Simulation summary

LDA run on AlMgZr₂ in No. 123 finished: cell volume = 78.62 Å³, number of formula units Z = 1
optB88-vdW run on TaCl5 in C2/m finished: unit-cell volume = 1896 Å³, number of formula units Z = 12